Computed values

RbK3P2O7 (C2221) by HSE -> computed E_g 5.9 eV
IrPtO4 (Cmmm) by GGA-PBEsol -> computed E_g 0.0 eV
Rb2TlAcF8 (P2/m) by HSE -> computed E_g 5.1 eV